Computed values

| Formula | Space group | Case | Method | Remark | Result |
|---|---|---|---|---|---|
| tetragonal Na2AgNbO4 | I-42m | - | LDA | - | mean electronic relative permittivity 3.439; long-wavelength refractive index (mean over directions) 1.855; birefringence (extraordinary less ordinary index) -0.234 |
| tetragonal Al2GeTe | I-42d | +0.75% shear strain between [100] and [001] | PBEsol | doubtful | mean electronic relative permittivity 11.87; long-wavelength refractive index (mean over directions) 3.445 |
| monoclinic LiCuGa2Se3S | Cm | - | PBEsol | doubtful | mean electronic relative permittivity 8.159; long-wavelength refractive index (mean over directions) 2.857 |